DFT results

formula & space group & functional & result \\
\hline
ZrSiS & P4/nmm & RPBE & cell volume V (Z = 2) 104.8 Å³ \\
LiCe$_{2}$HfS$_{5}$ & Cmc2$_{1}$ & r²SCAN & cell volume (36 atoms) 754.6 Å³ \\